compound, theory, result
PtTe2/GaGeTe bilayer, r2SCAN+rVV10 with HSE06 band edges, conduction-band offset (PtTe2 minus GaGeTe) -0.106 eV
GaSe/MoSi2N4 bilayer, r2SCAN+rVV10 with HSE06 band edges, conduction-band offset (GaSe minus MoSi2N4) 0.253 eV